compound	space group	theory	remark	result
As4NiOs	#10	r²SCAN	-	unit cell volume 100.2 Å³; number of atoms in the cell 6
Bi	#225	SevenNet-l3i5 (machine-learned potential)	-	unit cell volume (4 atoms) 126.4 Å³; volume per atom 31.60 Å³
CuIr3SiS7	P63	r²SCAN	-	unit cell volume 399.1 Å³; number of formula units Z 2
CrMn2Ni	#225	r²SCAN	doubtful: the run may have ended in a false, metastable or unconverged electronic or spin state	cell volume (Z = 4) 223.9 Å³
LuCoZn	Imma	GGA-PBEsol	-	unit cell volume (12 atoms) 183.3 Å³
CuGeLa3Se7	#173	vdW-DF2	-	cell volume (24 atoms) 684.0 Å³; volume per atom 28.50 Å³
CaIn3Bi2	C2/c	r²SCAN	-	volume of the conventional unit cell (Z = 4) 704.6 Å³; volume per atom 29.36 Å³
Ba2PtSi	#160	r2SCAN+rVV10	-	unit-cell volume (hexagonal axes, Z = 3) 435.7 Å³
Al4Sb2SnTe	#121	r2SCAN+rVV10	-	unit cell volume 473.3 Å³; number of atoms in the cell 16
FeHfSb2	#164	SevenNet-0 (machine-learned potential)	doubtful: it relaxed to a cell whose proportions differ from the given one's by over 8%	unit cell volume 83.27 Å³; number of formula units Z 1
BaCl4Sn	#123	LDA	-	unit cell volume (6 atoms) 165.1 Å³; volume per atom 27.51 Å³
La2Cu2Si3	Cmcm	r²SCAN	-	unit-cell volume 547.4 Å³; number of formula units Z 4
Zr4Co2In5	P2/m	GGA-PBEsol	-	cell volume V (11 atoms) 215.8 Å³
spinel Fe2MnO4	-	r²SCAN	-	unit cell volume 604.8 Å³; number of atoms in the cell 56
AgBr6NaV	#5	r2SCAN+U+rVV10	-	volume of the unit cell (Z = 2) 500.6 Å³; volume per atom 27.81 Å³
MgCdS2	P3m1	r²SCAN	-	volume of the unit cell 96.04 Å³; number of atoms in the cell 4; volume per atom 24.01 Å³
Nb7C2	C2/m	r²SCAN	-	unit cell volume 279.4 Å³; number of atoms in the cell 18; volume per atom 15.52 Å³
B4Ir4La2Rh	#69	r²SCAN	-	conventional cell volume 636.2 Å³; number of formula units Z 4
CoPt	#129	r²SCAN	-	cell volume (Z = 2) 52.81 Å³
H8Li3N4Na	#5	PET-OMAD-S (machine-learned potential)	-	unit-cell volume 284.3 Å³; number of atoms in the cell 32
AlIn2N2Sb	#156	GGA-PBEsol	-	unit cell volume (Z = 1) 109.3 Å³
ZrCo2SiC	Cmcm	r²SCAN	-	unit cell volume 240.4 Å³; number of formula units Z 4; volume per atom 12.02 Å³
FInO3Te	#14	r2SCAN+rVV10	-	cell volume 333.6 Å³; number of formula units Z 4
CdSn4Se5	I4/mmm	GGA-PBEsol	-	cell volume V 511.8 Å³; number of atoms in the cell 20; volume per atom 25.59 Å³
HfSbV	#139	BEEF-vdW	-	volume of the conventional unit cell 233.4 Å³; number of formula units Z 4; volume per atom 19.45 Å³
CuSiTe3	#148	r2SCAN+D3(BJ)	-	volume of the conventional unit cell (hexagonal axes) 762.3 Å³; number of formula units Z 6
NSc6Zn2	#148	r²SCAN	-	cell volume (hexagonal axes, Z = 3) 510.3 Å³; volume per atom 18.90 Å³
NaMgSb	P4/nmm	r²SCAN	-	unit cell volume 164.6 Å³; number of atoms in the cell 6; volume per atom 27.44 Å³
K2Na3SiP3	Pnma	HSE06+D3	-	conventional cell volume 844.9 Å³; number of formula units Z 4; volume per atom 23.47 Å³
LiNiO2	C2/m	GGA-PBEsol	-	unit cell volume (Z = 2) 66.15 Å³
GeNbPdSi	#31	PET-OMat-S (machine-learned potential)	-	unit-cell volume 133.4 Å³; number of atoms in the cell 8
HfNaO4Sc	#26	r²SCAN	-	unit cell volume 337.7 Å³; number of formula units Z 4